Computed values

With DFT-PBEsol, we obtain for Ga3AlP3Sb (Amm2) a volume of the conventional unit cell of 354.3 Å³, a number of atoms in the cell of 16 and a volume per atom of 22.15 Å³.